- orthorhombic rubidium barium sulfide Rb4BaS3 (space group No. 44): r2SCAN volume 42 Å³/atom
- rhombohedral ordered Ge0.2Si0.8C (space group No. 160): PBEsol+D3 formation energy -0.1 eV/atom
- Mn2RuBr7 (space group P2/c): r2SCAN+U+rVV10 largest atomic moment 4.55 μB
- orthorhombic KRh(CN)2 (space group No. 38): r2SCAN energy above competing phases 12 meV/atom
- NiAs2O6 (space group P-31m): r2SCAN+U magnetic moment 0.0 μB/atom
- trigonal zirconium tin sulfide ZrSn2S6 (space group No. 162): r2SCAN magnetic moment 0.0 μB/atom
- LuCl3 (space group C2/m): r2SCAN electronic permittivity 2.91
- rhombohedral lanthanum magnesium zirconium oxide La2MgZrO6 (space group No. 148): r2SCAN magnetic moment 0.0 μB/atom